DFT results

Cu$_3$RbTeSe [P3m1, no. 156] | PBEsol | cell volume (6 atoms) 170.2 Å³
Mg-Zr-Zn compound MgZr$_2$Zn [P4/mmm, no. 123] | PBEsol | cell volume (4 atoms) 77.17 Å³ | volume per atom 19.29 Å³
K-Al compound K$_2$Al$_3$ [I4/mmm, no. 139] | PBEsol | cell volume (Z = 4) 592.0 Å³ | volume per atom 29.60 Å³
Ca4SiGe3 [Cm] | SevenNet-l3i5 (machine-learned potential) | cell volume (16 atoms) 396.0 Å³
O1-CoO2 [P-3m1] | r2SCAN+U+rVV10 | cell volume 29.55 Å³ | number of atoms in the cell 3 | volume per atom 9.850 Å³
LaCoAl [C2/m] | r²SCAN | cell volume 241.8 Å³ | number of formula units Z 4
GeSi$_7$ [Pmm2, no. 25] | PBEsol | cell volume (8 atoms) 162.7 Å³
Zr-Au-Sn compound Zr$_6$AuSn [Pm-3, no. 200] | OFR2 | cell volume 168.2 Å³ | number of formula units Z 1
Sc4Mo5C9 [P-6m2] | r²SCAN | cell volume 197.8 Å³ | number of atoms in the cell 18 | volume per atom 10.99 Å³
TiSi5N8 [I-4] | r²SCAN | cell volume 281.4 Å³ | number of atoms in the cell 28
Mg-Ag compound MgAg$_3$ [I4/mmm, no. 139] | SG4 | cell volume 135.8 Å³ | number of atoms in the cell 8 | volume per atom 16.98 Å³
VF$_5$ (vanadium pentafluoride) [P2$_1$2$_1$2$_1$, no. 19] | r2SCAN+rVV10 | cell volume (Z = 4) 299.3 Å³ | volume per atom 12.47 Å³